Simulation summary

compound  symmetry  method  result
orthorhombic Tl3B2Ta2NbO12  Amm2  GGA-PBEsol  unit cell volume 534.9 Å³; number of atoms in the cell 40
Fe3Ni3AlSb  Amm2  GGA-PBEsol  unit cell volume (16 atoms) 192.0 Å³
trigonal HfTiPtSe6  P3m1  r²SCAN+D3(BJ)  unit cell volume 206.3 Å³; number of atoms in the cell 9
rhombohedral Ir2CuAl4  R-3m  r²SCAN+rVV10+SOC  unit cell volume (hexagonal axes, 21 atoms) 304.6 Å³; volume per atom 14.50 Å³
tetragonal BaSrHf2O6  P4/mmm  MACE-MPA-0+D3(BJ) (machine-learned potential)  unit cell volume (10 atoms) 143.0 Å³
monoclinic ordered ZrI1.5Br0.5  Cm  r²SCANh  unit cell volume 389.9 Å³; number of atoms in the cell 12; volume per atom 32.49 Å³
orthorhombic TiPd5In4  Cmmm  r2SCAN meta-GGA  unit cell volume 342.2 Å³; number of atoms in the cell 20
orthorhombic Ba2SrGe6  Immm  GGA-PBEsol  unit cell volume (Z = 2) 526.0 Å³
Heusler Pd2HfAl  Fm-3m  r²SCAN+rVV10  unit cell volume (Z = 4) 257.9 Å³
hexagonal ordered Ba0.5Ca0.5As  P-6m2  BEEF-vdW  unit cell volume (4 atoms) 129.4 Å³; volume per atom 32.36 Å³
tetragonal Ir4Co5  I4/mmm  GGA-PBEsol  unit cell volume (Z = 2) 216.8 Å³; volume per atom 12.04 Å³
triclinic Ga4Ge3O12  P-1  r²SCAN+rVV10  unit cell volume 359.5 Å³; number of atoms in the cell 38; volume per atom 9.460 Å³